Computed values

* trigonal Ca$_{2}$SrN$_{2}$ (P-3m1, #164): DFT-PBEsol cell volume (Z = 1) 90.35 Å³
* tetragonal ZnAg (I4$_{1}$/amd, #141): DFT-r2SCAN unit cell volume (8 atoms) 124.8 Å³
* HgZnS2 (R3m): Stillinger-Weber (force field) conventional cell volume (hexagonal axes) 267.8 Å³, number of formula units Z 3
* trigonal ScGe$_{2}$SbS$_{5}$ (P3m1, #156): rev-vdW-DF2 cell volume V (Z = 1) 192.2 Å³
* orthorhombic InI (Cmcm, #63): DFT-PBEsol cell volume 275.1 Å³, number of formula units Z 4
* orthorhombic Cd$_{3}$SbI$_{3}$ (Cmc2$_{1}$, #36): r2SCAN+rVV10 unit-cell volume 1117 Å³, number of atoms in the cell 28
* orthorhombic Al$_{9}$NbTa$_{2}$ (Fmmm, #69): MACE-MPA-0 (machine-learned potential) unit cell volume 735.1 Å³, number of atoms in the cell 48, volume per atom 15.31 Å³
* Ti2Ni2Al (P4/mbm): DFT-r2SCAN volume of the conventional unit cell 137.8 Å³, number of atoms in the cell 10
* tetragonal K$_{4}$Si$_{5}$ (I4, #79): DFT-r2SCAN cell volume 576.0 Å³, number of atoms in the cell 18
* alpha-quartz SiO2 (P3221): DFT-PBE cell volume V (Z = 3) 120.1 Å³, volume per atom 13.35 Å³
* monoclinic BiSb$_{3}$Se$_{3}$Te$_{3}$ (Cm, #8): PBE+D3 volume of the unit cell (20 atoms) 622.7 Å³, volume per atom 31.14 Å³
* monoclinic Bi$_{2}$Y$_{2}$Se$_{3}$Te$_{3}$ (Cm, #8): PBE+D3(BJ) unit-cell volume 608.1 Å³, number of formula units Z 2, volume per atom 30.41 Å³